Computed values

When the largely disordered ReY–a-HfO₂ interface is calculated with r2SCAN meta-GGA (remark: a learned potential made the glass; this method failed its lab check), the effective work function is 3.390 eV.